First-principles data

KNbB2O6 in Cc / DFT (r2SCAN) / net magnetic moment: 0.00 μB/formula unit
Co3Mn2Al2Ni in P-4m2 / PBEsol+SOC (remark: another spin order may be lower) / net magnetic moment: 8.93 μB/formula unit
VAu3 in Pm-3m / OFR2 (remark: other calculations of this phase find no net moment) / net magnetic moment: 3.45 μB/formula unit
beta-lithium metatitanate in C2/c / hybrid DFT (HSE06) / net magnetic moment: 0.00 μB/formula unit